Calculated properties

phonons alone in PBEsol, with the spins held in order, at 300 K predicts that B4Fe9Ir3 (space group Pm, No. 6) has an electron MFP for e-ph scattering ℓe-ph(300 K) of 2.1 nm and a ρph(300 K) of 110.49 μΩ·cm.